formula  space group  system  method  remark  result
tetragonal Li2PtF6 (lithium hexafluoroplatinate(IV))  P42/mnm, No. 136  hole transport  r²SCAN + spin-orbit coupling  The holes are so heavy that they may hop rather than move in bands, which the calculation assumes  Seebeck coefficient at 600 K (doping 1e+18 per cm³) 858 μV/K; Seebeck coefficient at 600 K (doping 1e+19 per cm³) 659 μV/K; Seebeck coefficient at 600 K (doping 1e+20 per cm³) 460 μV/K; Seebeck coefficient at 600 K (doping 1e+21 per cm³) 259 μV/K
KInP2S7  C2  electrons  HSE06 + spin-orbit coupling  -  Seebeck coefficient at 600 K (doping 1e+18 per cm³) -695 μV/K; Seebeck coefficient at 600 K (doping 1e+19 per cm³) -497 μV/K; Seebeck coefficient at 600 K (doping 1e+20 per cm³) -299 μV/K; Seebeck coefficient at 600 K (doping 1e+21 per cm³) -106 μV/K
tetragonal BeCu2S4Sn  I-42m, No. 121  hole transport  HSE06 + spin-orbit coupling  -  Seebeck coefficient at 600 K (doping 1e+18 per cm³) 636 μV/K; Seebeck coefficient at 600 K (doping 1e+19 per cm³) 438 μV/K; Seebeck coefficient at 600 K (doping 1e+20 per cm³) 248 μV/K; Seebeck coefficient at 600 K (doping 1e+21 per cm³) 109 μV/K
monoclinic LaN3Y2  C2/m, No. 12  conduction electrons  r²SCAN + spin-orbit coupling  The undoped crystal's own electrons and holes change the coefficient by 10 μV/K or more up to 10¹⁸ per cm³ at 600 K and up to 10¹⁹ at 900 K, and the second set's often at heavier doping and lower temperature too. Those values hang on the gap, and on giving electrons and holes the same relaxation time. r2SCAN usually makes a gap too narrow. HSE06 gives these bands a gap of 1.04 eV  Seebeck coefficient at 600 K (doping 1e+18 per cm³) -487 μV/K; Seebeck coefficient at 600 K (doping 1e+19 per cm³) -339 μV/K; Seebeck coefficient at 600 K (doping 1e+20 per cm³) -159 μV/K; Seebeck coefficient at 600 K (doping 1e+21 per cm³) -46 μV/K
tetragonal Ag2O2Sr  I41/amd, No. 141  hole transport  r²SCAN + spin-orbit coupling  -  Seebeck coefficient at 600 K (doping 1e+18 per cm³) 707 μV/K; Seebeck coefficient at 600 K (doping 1e+19 per cm³) 509 μV/K; Seebeck coefficient at 600 K (doping 1e+20 per cm³) 314 μV/K; Seebeck coefficient at 600 K (doping 1e+21 per cm³) 138 μV/K
cubic Se7TeZn8  F-43m, No. 216  conduction electrons  HSE06 + spin-orbit coupling  -  Seebeck coefficient at 600 K (doping 1e+18 per cm³) -332 μV/K; Seebeck coefficient at 600 K (doping 1e+19 per cm³) -152 μV/K; Seebeck coefficient at 600 K (doping 1e+20 per cm³) -46 μV/K
tetragonal BBa3N3  P4/mmm, No. 123  hole transport  r²SCAN + spin-orbit coupling  The undoped crystal's own electrons and holes change the coefficient by 10 μV/K or more up to 10¹⁸ per cm³ at 600 K and up to 10¹⁹ at 900 K, and the second set's often at heavier doping and lower temperature too. Those values hang on the gap, and on giving electrons and holes the same relaxation time. r2SCAN usually makes a gap too narrow. HSE06 gives these bands a gap of 1.31 eV  Seebeck coefficient at 600 K (doping 1e+18 per cm³) 696 μV/K; Seebeck coefficient at 600 K (doping 1e+19 per cm³) 510 μV/K; Seebeck coefficient at 600 K (doping 1e+20 per cm³) 320 μV/K; Seebeck coefficient at 600 K (doping 1e+21 per cm³) 166 μV/K
triclinic UH12C8O6  P-1, No. 2  conduction electrons  HSE06 + spin-orbit coupling  The electrons are so heavy that they may hop rather than move in bands, which the calculation assumes  Seebeck coefficient at 600 K (doping 1e+18 per cm³) -796 μV/K; Seebeck coefficient at 600 K (doping 1e+19 per cm³) -598 μV/K; Seebeck coefficient at 600 K (doping 1e+20 per cm³) -399 μV/K; Seebeck coefficient at 600 K (doping 1e+21 per cm³) -195 μV/K
monoclinic AsBiIr  P21/c, No. 14  conduction electrons  r²SCAN + spin-orbit coupling  The undoped crystal's own electrons and holes change the coefficient by 10 μV/K or more up to 10¹⁹ per cm³ at 300 K, up to 10¹⁹ at 600 K and up to 10²⁰ at 900 K, and the second set's often at heavier doping and lower temperature too. Those values, of which some even have their sign reversed, hang on the gap, and on giving electrons and holes the same relaxation time. r2SCAN usually makes a gap too narrow. HSE06 gives these bands a gap of 0.35 eV  Seebeck coefficient at 600 K (doping 1e+18 per cm³) 21 μV/K; Seebeck coefficient at 600 K (doping 1e+19 per cm³) -68 μV/K; Seebeck coefficient at 600 K (doping 1e+20 per cm³) -159 μV/K; Seebeck coefficient at 600 K (doping 1e+21 per cm³) -63 μV/K
monoclinic NaInCr2O8·2H2O  C2/m, No. 12  hole transport  r²SCAN + spin-orbit coupling  -  Seebeck coefficient at 600 K (doping 1e+18 per cm³) 792 μV/K; Seebeck coefficient at 600 K (doping 1e+19 per cm³) 594 μV/K; Seebeck coefficient at 600 K (doping 1e+20 per cm³) 397 μV/K; Seebeck coefficient at 600 K (doping 1e+21 per cm³) 209 μV/K
monoclinic Ba2S2SnTe2  P21/m, No. 11  hole transport  r²SCAN + spin-orbit coupling  The undoped crystal's own electrons and holes change the coefficient by 10 μV/K or more up to 10¹⁸ per cm³ at 900 K, and the second set's often at heavier doping and lower temperature too. Those values hang on the gap, and on giving electrons and holes the same relaxation time. r2SCAN usually makes a gap too narrow. HSE06 gives these bands a gap of 1.30 eV  Seebeck coefficient at 600 K (doping 1e+18 per cm³) 531 μV/K; Seebeck coefficient at 600 K (doping 1e+19 per cm³) 335 μV/K; Seebeck coefficient at 600 K (doping 1e+20 per cm³) 159 μV/K; Seebeck coefficient at 600 K (doping 1e+21 per cm³) 42 μV/K
cubic As3Ga4Sb  P-43m, No. 215  conduction electrons  r²SCAN + spin-orbit coupling  The undoped crystal's own electrons and holes change the coefficient by 10 μV/K or more up to 10¹⁸ per cm³ at 900 K, and the second set's often at heavier doping and lower temperature too. Those values hang on the gap, and on giving electrons and holes the same relaxation time. r2SCAN usually makes a gap too narrow. HSE06 gives these bands a gap of 0.69 eV  Seebeck coefficient at 600 K (doping 1e+18 per cm³) -209 μV/K; Seebeck coefficient at 600 K (doping 1e+19 per cm³) -103 μV/K; Seebeck coefficient at 600 K (doping 1e+20 per cm³) -97 μV/K
rhombohedral Ag3Bi3S8Ti  R-3m, No. 166  hole transport  HSE06 + spin-orbit coupling  -  Seebeck coefficient at 600 K (doping 1e+18 per cm³) 551 μV/K; Seebeck coefficient at 600 K (doping 1e+19 per cm³) 356 μV/K; Seebeck coefficient at 600 K (doping 1e+20 per cm³) 177 μV/K; Seebeck coefficient at 600 K (doping 1e+21 per cm³) 66 μV/K
trigonal CaNbO6Ta  P-31c, No. 163  hole transport  HSE06 + spin-orbit coupling  -  Seebeck coefficient at 600 K (doping 1e+18 per cm³) 830 μV/K; Seebeck coefficient at 600 K (doping 1e+19 per cm³) 632 μV/K; Seebeck coefficient at 600 K (doping 1e+20 per cm³) 434 μV/K; Seebeck coefficient at 600 K (doping 1e+21 per cm³) 238 μV/K
Bi3AsTe3  P21/m  electrons  r²SCAN + spin-orbit coupling  The undoped crystal's own electrons and holes change the coefficient by 10 μV/K or more up to 10²⁰ per cm³ at 300 K, up to 10²⁰ at 600 K and up to 10²⁰ at 900 K, and the second set's often at heavier doping and lower temperature too. Those values hang on the overlap, and on giving electrons and holes the same relaxation time. r2SCAN can close a real gap. HSE06 gives these bands no gap  Seebeck coefficient at 600 K (doping 1e+18 per cm³) -96 μV/K; Seebeck coefficient at 600 K (doping 1e+19 per cm³) -99 μV/K; Seebeck coefficient at 600 K (doping 1e+20 per cm³) -114 μV/K; Seebeck coefficient at 600 K (doping 1e+21 per cm³) -77 μV/K
matlockite lead chloride fluoride  -  hole transport  r²SCAN + spin-orbit coupling  -  Seebeck coefficient at 600 K (doping 1e+18 per cm³) 770 μV/K; Seebeck coefficient at 600 K (doping 1e+19 per cm³) 571 μV/K; Seebeck coefficient at 600 K (doping 1e+20 per cm³) 373 μV/K; Seebeck coefficient at 600 K (doping 1e+21 per cm³) 179 μV/K
trigonal HfW2O8 (hafnium tungstate)  P-3m1, No. 164  conduction electrons  HSE06 + spin-orbit coupling  -  Seebeck coefficient at 600 K (doping 1e+18 per cm³) -611 μV/K; Seebeck coefficient at 600 K (doping 1e+19 per cm³) -414 μV/K; Seebeck coefficient at 600 K (doping 1e+20 per cm³) -227 μV/K; Seebeck coefficient at 600 K (doping 1e+21 per cm³) -91 μV/K
triclinic BNaO8Si3  P-1, No. 2  conduction electrons  r²SCAN + spin-orbit coupling  -  Seebeck coefficient at 600 K (doping 1e+18 per cm³) -497 μV/K; Seebeck coefficient at 600 K (doping 1e+19 per cm³) -301 μV/K; Seebeck coefficient at 600 K (doping 1e+20 per cm³) -126 μV/K
tetragonal AuI (aurous iodide)  P42/ncm, No. 138  hole transport  HSE06 + spin-orbit coupling  -  Seebeck coefficient at 600 K (doping 1e+18 per cm³) 492 μV/K; Seebeck coefficient at 600 K (doping 1e+19 per cm³) 298 μV/K; Seebeck coefficient at 600 K (doping 1e+20 per cm³) 129 μV/K; Seebeck coefficient at 600 K (doping 1e+21 per cm³) 75 μV/K
X2-lutetium monosilicate  -  hole transport  HSE06 + spin-orbit coupling  -  Seebeck coefficient at 600 K (doping 1e+18 per cm³) 760 μV/K; Seebeck coefficient at 600 K (doping 1e+19 per cm³) 562 μV/K; Seebeck coefficient at 600 K (doping 1e+20 per cm³) 362 μV/K; Seebeck coefficient at 600 K (doping 1e+21 per cm³) 154 μV/K
orthorhombic AuKS  Cmcm, No. 63  conduction electrons  r²SCAN + spin-orbit coupling  -  Seebeck coefficient at 600 K (doping 1e+18 per cm³) -537 μV/K; Seebeck coefficient at 600 K (doping 1e+19 per cm³) -340 μV/K; Seebeck coefficient at 600 K (doping 1e+20 per cm³) -156 μV/K; Seebeck coefficient at 600 K (doping 1e+21 per cm³) -68 μV/K
rhombohedral Li8O6Pt  R-3, No. 148  conduction electrons  r²SCAN + spin-orbit coupling  -  Seebeck coefficient at 600 K (doping 1e+18 per cm³) -804 μV/K; Seebeck coefficient at 600 K (doping 1e+19 per cm³) -606 μV/K; Seebeck coefficient at 600 K (doping 1e+20 per cm³) -408 μV/K; Seebeck coefficient at 600 K (doping 1e+21 per cm³) -210 μV/K
rhombohedral Al7GaO12  R-3, No. 148  conduction electrons  HSE06 + spin-orbit coupling  -  Seebeck coefficient at 600 K (doping 1e+18 per cm³) -467 μV/K; Seebeck coefficient at 600 K (doping 1e+19 per cm³) -273 μV/K; Seebeck coefficient at 600 K (doping 1e+20 per cm³) -106 μV/K
half-Heusler PdSbY  -  hole transport  r²SCAN + spin-orbit coupling  The undoped crystal's own electrons and holes change the coefficient by 10 μV/K or more up to 10¹⁸ per cm³ at 300 K, up to 10¹⁹ at 600 K and up to 10²⁰ at 900 K, and the second set's often at heavier doping and lower temperature too. Those values hang on the gap, and on giving electrons and holes the same relaxation time. HSE06 gives these bands a gap of 0.34 eV  Seebeck coefficient at 600 K (doping 1e+18 per cm³) 58 μV/K; Seebeck coefficient at 600 K (doping 1e+19 per cm³) 146 μV/K; Seebeck coefficient at 600 K (doping 1e+20 per cm³) 120 μV/K
Ca3SnTe4  P4/mmm  holes  r²SCAN + spin-orbit coupling  The undoped crystal's own electrons and holes change the coefficient by 10 μV/K or more up to 10¹⁸ per cm³ at 900 K, and the second set's often at heavier doping and lower temperature too. Those values hang on the gap, and on giving electrons and holes the same relaxation time. r2SCAN usually makes a gap too narrow. HSE06 gives these bands a gap of 0.86 eV  Seebeck coefficient at 600 K (doping 1e+18 per cm³) 446 μV/K; Seebeck coefficient at 600 K (doping 1e+19 per cm³) 251 μV/K; Seebeck coefficient at 600 K (doping 1e+20 per cm³) 78 μV/K
wurtzite MgSe  P63mc  electrons  r²SCAN + spin-orbit coupling  -  Seebeck coefficient at 600 K (doping 1e+18 per cm³) -389 μV/K; Seebeck coefficient at 600 K (doping 1e+19 per cm³) -200 μV/K; Seebeck coefficient at 600 K (doping 1e+20 per cm³) -64 μV/K
monoclinic Ca2INaO6  P21/c, No. 14  hole transport  HSE06 + spin-orbit coupling  The holes are so heavy that they may hop rather than move in bands, which the calculation assumes  Seebeck coefficient at 600 K (doping 1e+18 per cm³) 850 μV/K; Seebeck coefficient at 600 K (doping 1e+19 per cm³) 652 μV/K; Seebeck coefficient at 600 K (doping 1e+20 per cm³) 453 μV/K; Seebeck coefficient at 600 K (doping 1e+21 per cm³) 251 μV/K
trigonal C2Na2Pd  P-3m1, No. 164  hole transport  r²SCAN + spin-orbit coupling  The undoped crystal's own electrons and holes change the coefficient by 10 μV/K or more up to 10¹⁹ per cm³ at 900 K, and the second set's often at heavier doping and lower temperature too. Those values hang on the gap, and on giving electrons and holes the same relaxation time. r2SCAN usually makes a gap too narrow. HSE06 gives these bands a gap of 1.49 eV  Seebeck coefficient at 600 K (doping 1e+18 per cm³) 768 μV/K; Seebeck coefficient at 600 K (doping 1e+19 per cm³) 571 μV/K; Seebeck coefficient at 600 K (doping 1e+20 per cm³) 375 μV/K; Seebeck coefficient at 600 K (doping 1e+21 per cm³) 193 μV/K
SmAuSn  P63mc  electrons  DFT-HSE06  -  Seebeck coefficient at 600 K (doping 1e+18 per cm³) -18 μV/K; Seebeck coefficient at 600 K (doping 1e+19 per cm³) -19 μV/K; Seebeck coefficient at 600 K (doping 1e+20 per cm³) -26 μV/K; Seebeck coefficient at 600 K (doping 1e+21 per cm³) -48 μV/K
hexagonal BaO3Pd  P63mc, No. 186  conduction electrons  r²SCAN + spin-orbit coupling  -  Seebeck coefficient at 600 K (doping 1e+18 per cm³) -814 μV/K; Seebeck coefficient at 600 K (doping 1e+19 per cm³) -615 μV/K; Seebeck coefficient at 600 K (doping 1e+20 per cm³) -417 μV/K; Seebeck coefficient at 600 K (doping 1e+21 per cm³) -222 μV/K
LiSr2ReO6  I4/m  electrons  r²SCAN + spin-orbit coupling  -  Seebeck coefficient at 600 K (doping 1e+18 per cm³) -711 μV/K; Seebeck coefficient at 600 K (doping 1e+19 per cm³) -513 μV/K; Seebeck coefficient at 600 K (doping 1e+20 per cm³) -318 μV/K; Seebeck coefficient at 600 K (doping 1e+21 per cm³) -144 μV/K
2H-silver gallate  P63/mmc, No. 194  hole transport  r²SCAN + spin-orbit coupling  The undoped crystal's own electrons and holes change the coefficient by 10 μV/K or more up to 10¹⁸ per cm³ at 900 K, and the second set's often at heavier doping and lower temperature too. Those values hang on the gap, and on giving electrons and holes the same relaxation time. r2SCAN usually makes a gap too narrow. HSE06 gives these bands a gap of 2.05 eV  Seebeck coefficient at 600 K (doping 1e+18 per cm³) 825 μV/K; Seebeck coefficient at 600 K (doping 1e+19 per cm³) 627 μV/K; Seebeck coefficient at 600 K (doping 1e+20 per cm³) 429 μV/K; Seebeck coefficient at 600 K (doping 1e+21 per cm³) 233 μV/K